DFT-r2SCAN predicts that trigonal ordered Hf$_{0.5}$Zr$_{1.5}$SnC [P3m1] has a field gradient Vzz (Hf) of 9.47 ×10²¹ V/m², a field gradient's asymmetry (Hf) of 0.00, a quadrupole coupling size (Hf) of 772 MHz and a highest NQR line (Hf) of 165 MHz. r2SCAN+rVV10 predicts that monoclinic lanthanum sesquichloride (La$_{2}$Cl$_{3}$) [C2/m] has a formation energy of -2.3 eV per atom. HSE06+SOC gives W3MoS8 [P-6m2] a undoped conductivity over relaxation time (a, 600 K) of 2.1e-05 ×10¹⁸ per Ω m s and a undoped conductivity over relaxation time (a, 900 K) of 0.0025 ×10¹⁸ per Ω m s. DFT-r2SCAN predicts that tetragonal Ga$_{2}$CuIr$_{2}$MnTi$_{2}$ [P-4m2] has a highest NQR line (Mn) of 1.38 MHz, a field gradient Vzz (Cu) of 3.97 ×10²¹ V/m², a field gradient's asymmetry (Cu) of 0.00, a quadrupole coupling size (Cu) of 21.1 MHz and a highest NQR line (Cu) of 10.6 MHz. DFT-r2SCAN gives Sc6WBi2 [P-62m] a bulk modulus of 70 GPa. DFT-r2SCAN predicts that tetragonal Ga$_{4}$Cu$_{3}$Sr$_{2}$Ge [P-4m2] has a colour CIELAB (L*) of 82, a colour CIELAB (a*) of 0.00, a colour CIELAB (b*) of 10 and a colour CIELAB (C*) of 10. r2SCAN+rVV10 gives La4Mn2As5 [P-3m1] a field gradient Vzz (Mn) of -1.59 ×10²¹ V/m², a field gradient's asymmetry (Mn) of 0.00, a quadrupole coupling size (Mn) of 12.6 MHz and a highest NQR line (Mn) of 3.79 MHz. HSE06+SOC gives the Si$_{0.34375}$Ge$_{0.625}$Sn$_{0.03125}$–GeSn (Sn content 12.5%) heterointerface, (110) orientation, at the in-plane lattice constant of Ge an electron barrier from the first layer into the second of -0.170 eV, a hole barrier from the first layer into the second of -0.457 eV, a calculated first layer's gap of 0.893 eV and a calculated second layer's gap of 0.266 eV. r2SCAN+rVV10 predicts that NaCl-type thorium monoselenide has an elastic constant (C11) of 278 GPa, an elastic constant (C12) of 27.0 GPa and an elastic constant (C44) of 5.3 GPa. DFT-HSE06 predicts that cubic NpLaRb$_{2}$O$_{6}$ [Fm-3m] has a calculated least direct gap of 3.10 eV, a calculated band gap with spin-orbit coupling of 2.61 eV and a calculated least direct gap with spin-orbit coupling of 2.65 eV. DFT (LDA) gives monoclinic HfSn$_{2}$F$_{8}$ [C2/m] (remark: doubtful) a mean electron effective mass of 0.98 electron masses. HSEsol predicts that cubic Nb$_{3}$Cu$_{12}$AsTe$_{16}$ [I-43m] has a calculated band gap of 0.3 eV. DFT-r2SCAN gives monoclinic Zn$_{2}$CdBeS$_{4}$ [Cm] a lowest optical phonon at the zone centre (negative if imaginary) of 58.77 cm⁻¹, a mean electronic relative permittivity of 5.361 and a long-wavelength refractive index (mean over directions) of 2.315. r2SCAN+rVV10 gives monoclinic HgBaRb$_{2}$Cl$_{6}$ [P2$_{1}$/c] a mean Bader basin volume (Rb) of 28.6 Å³, a mean Bader basin volume (Ba) of 27.0 Å³, a mean Bader basin volume (Hg) of 19.7 Å³ and a mean Bader basin volume (Cl) of 35.3 Å³. DFT-r2SCAN gives cubic Al$_{2}$NiSc$_{3}$C [Fd-3m] a plasma frequency of 1.60 eV, a rms Fermi velocity of 2.11 ×10⁵ m/s, a resistivity times mean free path of 42.9 ×10⁻¹⁶ Ω m² and a spin polarisation of current of 3 %. r2SCAN+SOC predicts that rhombohedral Co$_{9}$MgLa$_{2}$ [R3m] has a magnetic anisotropy constant of 2.16 MJ/m³, a magnetic anisotropy energy of 0.27 meV per magnetic atom, a magnetic anisotropy field of 6.4 T, a magnetic hardness parameter of 1.93, a bound on the energy product of 145 kJ/m³ and a spin magnetisation of 0.85 T. r2SCAN+U predicts that orthorhombic NiBaF$_{5}$ [P2$_{1}$2$_{1}$2$_{1}$] has a formation energy of -3.0 eV per atom. DFT-PBEsol predicts that Cs2Bi2O5 [P1] (-0.75% uniaxial strain along [100]) has a volume of 23 Å³ per atom. DFT-HSE06 predicts that monoclinic CoAgSe$_{2}$ [C2/m] has a calculated band gap of 0.5 eV. DFT-r2SCAN predicts that monoclinic ZnIr$_{2}$La$_{2}$ [C2/c] has a colour CIELAB (L*) of 75, a colour CIELAB (a*) of 3, a colour CIELAB (b*) of -1 and a colour CIELAB (C*) of 3. DFT-r2SCAN predicts that monoclinic ScY$_{5}$ [Cm] has an elastic constant (C46) of -0.3 GPa. DFT-HSE06 gives monoclinic ordered BiIn$_{2.25}$Ga$_{0.75}$S$_{6}$ [Pm] a calculated band gap of 2.7 eV. DFT-r2SCAN predicts that tetragonal PtNi$_{3}$Ce$_{2}$Si$_{4}$ [P-4m2] has a states at Fermi level with spin-orbit coupling of 0.58 per eV per atom. DFT-r2SCAN gives trigonal IrFeBiO$_{6}$ [P-31c] a sizes of spin moments (with spin-orbit coupling, Fe) of 3.87 μB, a sizes of spin moments (with spin-orbit coupling, Ir) of 0.34 μB and a net spin moment (with spin-orbit coupling) of 0.77 μB per formula unit. r2SCAN+rVV10 gives monoclinic Pb$_{3}$Rb$_{2}$Cl$_{8}$ [C2/m] an energy above hull of 73 meV/atom, a cohesive energy of 3.32 eV/atom, a density of 3.83 g/cm³ and a formation energy with spin-orbit coupling of -1.599 eV/atom. r2SCAN+rVV10 gives Im-3m Nb(110) on Pmc21 ScAlN2(010) [wurtzite (10-10)], fit 4 a shortest distance across of 2.12 Å and an interface dipole of 2.79 eV. DFT-r2SCAN predicts that Ba2PdIn2 [C2/m] has a colour CIELAB (L*) of 75, a colour CIELAB (a*) of 2, a colour CIELAB (b*) of 6 and a colour CIELAB (C*) of 6. r2SCAN+SOC gives tetradymite-type Bi$_{2}$TeSe$_{2}$ (remark: The undoped crystal's own electrons and holes change the coefficient by 10 μV/K or more up to 10¹⁹ per cm³ at 300 K, up to 10²⁰ at 600 K and up to 10²⁰ at 900 K, and the second set's often at heavier doping and lower temperature too. Those values, of which some even have their sign reversed, hang on the gap, and on giving electrons and holes the same relaxation time. r2SCAN usually makes a gap too narrow. HSE06 gives these bands a gap of 0.19 eV) a undoped Seebeck coefficient (300 K) of -106 μV/K and a undoped Seebeck coefficient (600 K) of -55 μV/K. HSE06+SOC gives electrons as charge carriers in trigonal Ge$_{2}$Sb$_{2}$Se$_{5}$ [P-3m1] a Seebeck coefficient at 300 K (doping 1e+19 per cm³) of -18 μV/K, a Seebeck coefficient at 300 K (doping 1e+20 per cm³) of -94 μV/K and a Seebeck coefficient at 300 K (doping 1e+21 per cm³) of -29 μV/K. DFT-r2SCAN gives hexagonal CuIn [P6$_{3}$/mmc] a volume of 19 Å³ per atom. DFT-r2SCAN gives the Ga–Be complex (Ga$_{i}$–Be$_{Ga}$) in beta-gallium sesquioxide (remark: Be_Ga–Ga_i(+2) has rearranged away from the named sites) a binding energy (positive if they attract) (Be_Ga(-1) + Ga_i(+3) → Be_Ga–Ga_i(+2)) of 2.98 eV. r2SCAN+rVV10 with HSE06 band edges predicts that a Ga substitutional on W (GaW) in 2H-tungsten(IV) sulfide [P6$_{3}$/mmc] (remark: further charges may be stable) has a unpaired electrons (charge 0) of 1.